DFT (LDA) gives Sn3Ni4Sb (space group C2/c, #15) a near-Fermi-level density of states (DOS, window half-width ≈ 0.4 eV) of 0.490 states/eV per atom.
r2SCAN+rVV10 gives the (010) face of Sn3PbTe4 (space group Cmmm, #65) (terminated by Sn2Te2 over PbSnTe2 and, on the other side, terminated by PbSnTe2 over Sn2Te2) a surface energy γ̄ (mean of top and bottom surfaces) of 0.33 J/m^2 and a mean direction-averaged surface stress (tensile positive) of -0.1 N/m.
r2SCAN with HSE06 band edges gives a lithium antisite on the aluminum site (LiAl) in AlLi5O4 (space group Pbca, #61) (remark: further charges may be stable) a ZPL energy for electron capture by the -1 charge state of 3.21 eV, a lattice relaxation energy for electron capture by the -1 charge state of 1.08 eV, an average phonon energy for electron capture in charge state -1 of 75 meV, a lower-bound estimate of the Huang–Rhys parameter S for electron trapping in charge state -1 of 14.4, a classical barrier height E_b for radiationless electron capture at defect charge -1 of 1.06 eV and a luminescence peak if a centre of charge -1 captures an electron radiatively of 2.13 eV.
r2SCAN+rVV10 gives CoSc7I12 (space group R-3) a bulk modulus divided by modulus of rigidity of 1.43, a P-wave velocity V_P of 3.03 km s⁻¹, a transverse sound velocity of 1.82 km s⁻¹, a v_m of 2.01 km s⁻¹, a θ_Debye of 188 K and a theoretical minimum κ_L of 0.37 W/m·K.
DFT (LDA) gives the (130) face of Be2Ta3Si (space group Cmcm, #63) an electron work function of 4.80 eV.
DFT-r2SCAN predicts that Sc6SiP2S3 (space group C2/m) has an average Bader volume of Sc of 10.8 Å³, an average Bader volume of Si of 28.1 Å³, an average Bader volume of P of 26.8 Å³ and an average Bader volume of S of 25.7 Å³.
r2SCAN+rVV10 predicts that NbBr3 (space group P-1, #2) has a 4d-projected electron count per Nb site in the occupied bands of 3.9, a band center ε_4d − E_VBM of occupied Nb states of -3.19 eV, a 4p-projected electron count per Br site in the occupied bands of 5.2 and a band center ε_4p − E_VBM of occupied Br states of -4.09 eV.
DFT-r2SCAN gives SrLaPdGe2 (space group C2/m) an average Sr Bader charge of 1.32 e, an average La Bader charge of 1.56 e, an average Pd Bader charge of -0.93 e and an average Ge Bader charge of -0.98 e.
DFT-r2SCAN predicts that Ga2ZnBa (space group R-3m, #166) has a plasma frequency ω_p of 4.26 eV, a √⟨v_F²⟩ of 6.17 ×10⁵ m/s, a λ × ρ_0 of 18.7 ×10⁻¹⁶ Ω m², a minimum plasma frequency of 3.13 eV, a maximum Drude plasma frequency of 4.73 eV and an electrical resistivity times electron mean free path (ρ·λ) for transport along the best axis of 16.3 ×10⁻¹⁶ Ω m².
r2SCAN+U predicts that CrCaKO4 (space group P21/m, #11) has an energy above the convex hull of 81 meV atom⁻¹ and a density of 2.88 g/cm^3.
rev-vdW-DF2 gives tetradymite-type Bi2Te2Se (space group R-3m) (+3.6% shear strain between [11-20] and [1-100]) a minimum optical phonon frequency ω_min at the Γ point (imaginary modes negative) of 37.07 1/cm.
DFT-PBEsol predicts that Ga2Tl2S2TeSe (space group Pm, #6) has a shear modulus (VRH average) of 18.85 GPa, a VRH-averaged elastic modulus E of 46.08 GPa, a ν_VRH of 0.222, an isotropic aggregate V_P of 2.763 km s⁻¹ and a polycrystalline transverse sound velocity of 1.651 km s⁻¹.